formula & space group & case & theory & remark & result \\
\hline
BiGaTe3 & P21/m, monoclinic & - & r2SCAN+rVV10 & elastically unstable & theoretical density 6.01 g cm⁻³ \\
MgPtTe & F-43m & - & r2SCAN meta-GGA & - & σ_abs/V for a small spherical nanoparticle in water at λ = 400–700 nm 9.7 μm²/μm³; σ_abs/V for a small spherical nanoparticle in water at λ = 700–1350 nm 5.6 μm²/μm³ \\
Mn3Fe2Ge3 & P63/mcm & - & r2SCAN meta-GGA & - & net magnetization 1.82 μ_B/atom \\
Pb2ZrTiO6 & R3m, rhombohedral & Cr_i defect & r2SCAN with HSE06 band edges & further charges may be stable & zero-phonon energy for electron capture at a centre of charge +3 1.96 eV; Franck–Condon shift for electron capture at charge +3 0.60 eV; mean energy of the phonons coupled to electron capture by a center of charge +3 54 meV; classical CC-diagram barrier to nonradiative electron trapping by a defect of charge +3 0.78 eV; emission maximum assuming radiative electron capture by a center of charge +3 1.36 eV; photoluminescence linewidth at 300 K for recombination of a conduction-band electron with the defect in charge state +3 0.48 eV \\
V6MnRu & Amm2, orthorhombic & - & r2SCAN meta-GGA & - & Drude plasma energy ħΩ_p 5.12 eV; rms band velocity at the Fermi level 4.19 ×10⁵ m/s; interconnect figure of merit ρλ 8.79 ×10⁻¹⁶ Ω m²; minimum plasma frequency 4.81 eV; maximum plasma frequency 5.70 eV; resistivity × MFP along the best axis 7.25 ×10⁻¹⁶ Ω m² \\
Sr3MoO6 & P21/c, monoclinic & hole carriers & HSE06 with spin–orbit coupling & The holes are so heavy that they may hop rather than move in bands, which the calculation assumes & maximum power factor per unit relaxation time (PF/τ) at 300 K 16 ×10¹⁰ W/(m K² s); maximum power factor per unit relaxation time (PF/τ) at 600 K 18 ×10¹⁰ W/(m K² s); maximum power factor per unit relaxation time (PF/τ) at 900 K 17 ×10¹⁰ W/(m K² s) \\
Sr2CaPtO6 & P21/c, monoclinic & - & r2SCAN meta-GGA & - & wavenumber shift per unit pressure of the highest-lying mode 6.9 cm-1/GPa; mode Grüneisen parameter of the highest-frequency phonon 1.19; minimum of −∂ln ωi/∂ln V over modes with ωi ≥ 50 cm-1 0.47; bulk modulus 123 GPa \\
Mg4Pd5Zn & P4/mmm, tetragonal & - & r2SCAN meta-GGA & metallic, and in good metals electrons carry most of the heat & B/G 2.82; vl 4.69 km s⁻¹; shear wave velocity 2.30 km s⁻¹; vm 2.59 km s⁻¹; T_Debye 310 K; κ_min 0.84 W/(m K) \\
Th2TaNbN6 & P21/c, monoclinic & - & r2SCAN meta-GGA & - & thorium electric field gradient (Vzz) -30.3 ×10²¹ V/m²; asymmetry parameter of the electric field gradient at Th 0.43; unsigned quadrupole coupling constant (QCC) of Th 2276 MHz; highest zero-field quadrupole resonance frequency of the Th nuclei 660 MHz; tantalum electric field gradient (Vzz) 7.96 ×10²¹ V/m²; asymmetry parameter of the electric field gradient at Ta 0.84 \\
Ca3Ni4B4N3 & I4/mmm & - & r2SCAN meta-GGA & - & bulk modulus K 152 GPa \\
CdIn2SnAs4 & I-42m & - & r2SCAN+rVV10 & - & specific heat (300 K) 0.251 J g⁻¹ K⁻¹ \\
MnRhCoAl & P42/mmc, tetragonal & - & RPA@PBEsol & doubtful: it includes the strain energy of another functional's geometry & ΔE vs. F-43m order 25.78 meV/atom \\
Pt2Ni3AgAl6 & Amm2, orthorhombic & - & DFT-LDA & - & D(E) averaged from about 0.4 eV below to about 0.4 eV above EF 0.333 states/eV per atom \\
TaNb6Mo & Cmmm & - & r2SCAN meta-GGA & - & per-atom electron population of the occupied Ta(5d) states 3.9; occupied Ta 5d band centre relative to EF -1.72 eV; per-atom electron population of the occupied Nb(4d) states 4.2; occupied Nb 4d band centre relative to EF -1.75 eV; per-atom electron population of the occupied Mo(4d) states 5.3; occupied Mo 4d band centre relative to EF -1.84 eV \\
KAg4Hg3F12 & Im-3 & - & r2SCAN meta-GGA & - & magnitude of ms(Ag) with SOC 0.17 μ_B; net spin magnetisation including spin-orbit coupling 0.97 μB per formula unit \\
Cs4PrDy2BiSeS7 & P3m1 & (11-20) surface & r2SCAN meta-GGA & - & surface formation energy 0.51 J/m2 \\
Ba2Rh2Sn2N & C2/m, monoclinic & - & r2SCAN meta-GGA & - & per-atom electron population of the occupied Sn(5p) states 2.9; occupied Sn 5p band centre relative to EF -2.41 eV; per-atom electron population of the occupied N(2p) states 4.1; occupied N 2p band centre relative to EF -4.59 eV \\
Sr2RhTaO6 & I4/m, tetragonal & electron carriers & HSE06 with spin–orbit coupling & - & thermopower S with 1e+18 carriers/cm³ at 900 K -678 μV K⁻¹; thermopower S with 1e+19 carriers/cm³ at 900 K -480 μV K⁻¹; thermopower S with 1e+20 carriers/cm³ at 900 K -285 μV K⁻¹; thermopower S with 1e+21 carriers/cm³ at 900 K -123 μV K⁻¹ \\
RbCeCdS3 & Cmcm, orthorhombic & - & r2SCAN+rVV10 shifted to the HSE06 gap & - & index of refraction along a at a wavelength of 589 nm 2.10; refractive index at 589 nm for light polarized along b 1.99; refractive index along the c axis at 589 nm 2.08 \\
Co2Ge & Pnma, orthorhombic & (001)-oriented surface & r2SCAN meta-GGA & - & surface formation energy 1.52 J/m2 \\
La5Ga2Sn2 & Cmce, orthorhombic & - & r2SCAN meta-GGA & - & Drude plasma energy ħΩ_p 1.71 eV; rms band velocity at the Fermi level 2.41 ×10⁵ m/s; interconnect figure of merit ρλ 44.3 ×10⁻¹⁶ Ω m²; minimum plasma frequency 1.13 eV; maximum plasma frequency 2.02 eV; resistivity × MFP along the best axis 32.6 ×10⁻¹⁶ Ω m² \\
Cs2KVBr6 & Fm-3m, cubic & spin polarization neglected & r2SCAN meta-GGA & - & energy difference E − EFM (reference initialized as FM) 1355 meV per V atom \\
Ta0.5Hf0.5B2 & P6/mmm & random alloy & r2SCAN meta-GGA & - & average Ta–B nearest-neighbor distance 2.46 Å; average Hf–B nearest-neighbor distance 2.47 Å \\
c-In2O3 & - & Zn_In–Vac_O pair & HSE06 hybrid DFT & - & complex binding energy for (Zn_In–Vac_O) (q = +1) formed from Zn_In (q = -1) + Vac_O (q = +2) (energy cost of separating the pair) 1.36 eV \\